First-principles data

Calculations on B2 ZrRu with rVV10 yield a net magnetic moment μ of 0.00 μB/atom.
With r2SCAN, we obtain for tetragonal SrYMg<sub>2</sub> (#123) a bulk modulus B of 30 GPa.